[PBE+D3(BJ)] Ta2WNbSe8 in P3m1: unit cell volume = 251.5 Å³, number of atoms in the cell = 12